ZrMoN in P3m1, No. 156 by r2SCAN -> lowest optical phonon at the zone centre (negative if imaginary) 147.8 cm⁻¹
scheelite-type PbWO4 by vdW-DF2 -> formation energy -2.33 eV/atom [measured: formation enthalpy = -1121 kJ/mol (298 K)]